DFT results

HSE06 predicts that the magnesium–niobium complex (Mg_{Zr}–Nb_{Zr}) in monoclinic ZrO2 (space group P21/c) has a net spin moment (charge -1) of 0 μB, a net spin moment (charge -2) of 1 μB and a net spin moment (charge -3) of 2 μB. r2SCAN+rVV10 predicts that HfZrS4 (space group C2/m) has a mean on site force constant (Hf) of 184 N/m, a mean on site force constant (Zr) of 175 N/m and a mean on site force constant (S) of 133 N/m. r2SCAN gives Li3MnAu4Sn4 (space group P-43m) a largest atomic moment of 4.24 μB, a magnetisation of 0.18 T, a size of the spin polarisation at Fermi level of 2 % and a lead of parallel spins over the best other order of 11 meV per magnetic atom. r2SCAN gives zeta-Fe2N-type W2C (600 K) a frequency below which heat is carried (50%) of 91 cm-1 and a frequency below which heat is carried (90%) of 174 cm-1. r2SCAN+rVV10 predicts that C24H24CuN6O8S2 (space group P-1) has a bulk over shear modulus of 2.39, a longitudinal sound speed of 4.85 km/s, a transverse sound speed of 2.51 km/s, a mean sound speed of 2.81 km/s, a Debye temperature of 403 K and a minimum lattice thermal conductivity of 1.3 W/(m K). PBEsol+DMFT predicts that a substitutional hafnium impurity at the vanadium site (Hf_{V}) (12-fold site) in V5Se4 (space group I4/m) (substituted fraction x = 1/15) has a largest lasting moment of a d shell in the paramagnet of 0.363 μB and a largest instantaneous moment of a d shell of 1.907 μB. r2SCAN gives CaPtZn2 (space group Cmcm) a volume of 18.8 Å³/atom. rev-vdW-DF2 predicts that V2ZrS4Te2 (space group P-3m1) has a volume of 21.6 Å³/atom. r2SCAN+U+rVV10 predicts that Rb4Mn3Cl10 (space group I4/mmm) has a mean Bader charge (Rb) of 0.88 e, a mean Bader charge (Mn) of 1.46 e and a mean Bader charge (Cl) of -0.79 e. LDA gives Zr4Ni5Au3Sn4 (space group P-43m) (remark: doubtful: it includes the strain energy of another functional's geometry) an energy of formation of -0.38 eV/atom. r2SCAN gives CuZr5S10 (space group P1) an electrons per atom (filled shells, Cu 3d) of 9.6, a band centre from the Fermi level (filled shells, Cu 3d) of -3.27 eV, an electrons per atom (filled shells, Zr 4d) of 2.7, an electrons per atom (filled shells, S 3p) of 4.6 and a band centre from the Fermi level (filled shells, S 3p) of -3.97 eV. r2SCAN gives MgFe6Ge6 (space group P6/mmm) a reflectance (450 nm) of 48 %, a reflectance (550 nm) of 49 %, a reflectance (633 nm) of 53 % and a reflectance (650 nm) of 53 %. r2SCAN+rVV10 gives Ba7AgBi2O2 (space group I4/mmm) a log moment slope with log volume of -0.15 and a hydrostatic bulk modulus of 34.6 GPa. LDA predicts that Cs6Sc8O15 (space group C2/m) has a shear modulus of 34 GPa and a Young's modulus of 89 GPa. GAM gives Mo3VS3Se5 (space group P3m1) (remark: doubtful: it includes the strain energy of another functional's geometry) an energy of formation of -0.33 eV/atom. MACE-MPA-0 (machine-learned potential) predicts that AgInGeSe4 (space group I-4) has a volume of 27.6 Å³/atom.